r²SCAN predicts that Ca$_2$Pd$_2$ZnAl (#72) has a nearest neighbours (Pd–Al) of 2.52 Å, a nearest neighbours (Pd–Zn) of 2.60 Å and a nearest neighbours (Ca–Pd) of 3.11 Å. HSE06 predicts that KInTe$_2$ (#140) has a lattice thermal conductivity in its best direction at 300 K by the Boltzmann equation in HSE06 of 2.31 W/(m K). rVV10 gives AsSeF (#4) a mean electron mass of 0.55 electron masses. AFQMC on cohesion (with the RPA's size correction) predicts that BaAs$_2$P (#12) has a cohesive energy by AFQMC of 3.58 eV per atom and a share of the cohesive energy that comes from correlation of 54.7 %. r²SCAN gives Pb$_2$Ge(SeO$_3$)$_4$ (#14) (at 600 kelvin) a frequency below which heat is carried in 100 nm grains (50%) of 33 cm-1 and a frequency below which heat is carried in 100 nm grains (90%) of 277 cm-1. r²SCAN+SOC predicts that Hf$_3$AuCu$_2$Zn$_3$ (10$\bar{1}$0) (#189) (6.0 Å slab) (remark: doubtful: it includes the strain energy of another functional's geometry) has a surface energy of 2.35 J/m². PET-MAD-S 1.6 (machine-learned potential) predicts that Na$_4$BaBi$_2$ (#166) has an energy of formation of -0.71 eV per atom. r²SCAN+rVV10 gives I4/mmm Pt2Si(112) on R3m RbIO3(11-20) (remark: this method failed a lab check: work of separation) a work of separation of 0.61 J/m². r²SCAN gives Th (#225) an electrons per atom (filled shells, Th 6d) of 2.8, a band centre from the Fermi level (filled shells, Th 6d) of -1.50 eV, an electrons per atom (filled shells, Th 5f) of 0.5 and a band centre from the Fermi level (filled shells, Th 5f) of -0.79 eV. r²SCAN+rVV10 with HSE06 band edges predicts that a VB$_2$ (10$\bar{1}$1) [P6/mmm]/TiO$_2$ (101) [I4$_1$/amd] Schottky contact (remark: this method failed a lab check: a barrier's change between two metals on one substrate) has an electron barrier of 0.165 eV and a hole barrier of 3.43 eV. r²SCAN predicts that AgTiO$_3$ (#2) has an energy above hull of 61 meV/atom, a cohesive energy of 5.21 eV/atom and a density of 5.47 g/cm³. HSE06 predicts that CdCr2(P2O7)2 (P-1) has a calculated least direct gap of 4.48 eV. r²SCAN gives half-Heusler ZrRuTe a mean longitudinal polar phonon of 33 meV. r²SCAN+rVV10 predicts that Im-3m Na(110) on I4/mcm Mo5Ge3(110), fit 3 has a work of separation of 1.44 J/m², a shortest distance across of 2.79 Å and a contact potential of -1.92 eV. r²SCAN predicts that Ti$_3$InN (#12) has a unscreened plasma energy of free electrons of 2.35 eV, a least unscreened plasma energy over polarisations of 2.06 eV, a lowest plasmon of 14.25 eV, a sunlight absorbed by an opaque piece of 45 %, a daylight through a 10 nm film of 23 % and a width of hyperbolic range of 0.00 eV. r²SCAN gives Y$_2$Rh$_4$Ga$_3$ (#64) an interband ε2 (0.5 eV) of 70, an interband ε2 (0.75 eV) of 54, an interband ε2 (1 eV) of 40, an interband ε2 (1.25 eV) of 31, an interband ε2 (1.5 eV) of 30 and an interband ε2 (2 eV) of 23. r²SCAN predicts that Y5Au4In (P4/mmm) (remark: metallic, and in good metals electrons carry most of the heat) has a bulk over shear modulus of 2.60, a longitudinal sound speed of 3.70 km/s, a transverse sound speed of 1.87 km/s, a mean sound speed of 2.09 km/s, a Debye temperature of 217 K and a minimum lattice thermal conductivity of 0.50 W/(m K). r²SCAN gives Fe$_3$Ni$_3$B$_2$ (#4) a states at the Fermi level of 0.56 per eV per atom. r²SCAN gives Mg$_3$Rh$_2$In$_7$ (#15) a plasma frequency of 3.25 eV, a rms Fermi velocity of 5.43 ×10⁵ m/s, a resistivity times mean free path of 26.9 ×10⁻¹⁶ Ω m², a lowest plasma frequency of 2.79 eV, a highest plasma frequency of 3.61 eV and a resistivity times mean free path along best axis of 23.0 ×10⁻¹⁶ Ω m². r²SCAN predicts that Y$_3$ZrIr$_8$ (#160) has an absorption of a small sphere in water (400 to 700 nm) of 9.4 μm²/μm³ and an absorption of a small sphere in water (700 to 1350 nm) of 3.2 μm²/μm³. MACE-MPA-0 (machine-learned potential) predicts that Ir$_2$AgAuSn$_8$ (#139) (+4.5% shear deformation between [001] and [100]) has a lowest optical phonon at the zone centre (negative if imaginary) of 53.96 cm⁻¹. PBEsol predicts that Cs$_2$CaZn$_2$Se$_3$S (#8) (in the unit cell of Cs$_2$SrZn$_2$Se$_3$S) (remark: without LO-TO splitting) has a top optical phonon of 241 cm⁻¹. r²SCAN+rVV10 shifted to the HSE06 gap gives RbLaGe2Cl8 (P-1) a refractive index at 589 nm (at 37° from a) of 1.82, a refractive index at 589 nm (nearly perpendicular to the ab plane) of 1.89 and a refractive index at 589 nm (at 38° from b) of 1.95. SCAN+rVV10 predicts that Zr$_4$NiGa (#124) (P = 3 GPa) has a density of states within about 0.4 eV of the Fermi level of 1.155 states/eV per atom. HSE06 with spin–orbit coupling predicts that BeGeP$_2$ (#122) has a undoped conductivity over relaxation time (900 K) of 0.00046 ×10¹⁸ per Ω m s. r²SCAN gives Rh$_7$Sn (#225) a states at Fermi level with spin-orbit coupling of 0.92 per eV per atom. TASK gives BaGa$_2$SiN$_4$ (#121) a calculated band gap of 1.09 eV. HSE06 gives LiAlAs2O7 (C2) a calculated band gap of 5.63 eV. r²SCAN with HSE06 band edges predicts that a zirconium-for-yttrium substitution in RbYO$_2$ (#166) (in the growth regime where the defect forms most readily) (remark: further charges may be stable) has a formation energy with Fermi level at valence band top (charge +1) of -3.35 eV and a formation energy with Fermi level at valence band top (charge 0) of 1.25 eV. r²SCAN predicts that Ni$_{21}$B$_6$Sb$_2$ (#225) has an interband ε2 (0.5 eV) of 100, an interband ε2 (0.75 eV) of 58, an interband ε2 (1 eV) of 38, an interband ε2 (1.25 eV) of 25, an interband ε2 (1.5 eV) of 22 and an interband ε2 (2 eV) of 17. HSE06 predicts that MnGe$_3$Br$_8$ (#166) has a sizes of the largest moments within atomic spheres (Mn) of 4.57 μB. HSE06 gives LiCuH (#123) a bulk modulus of 60 GPa.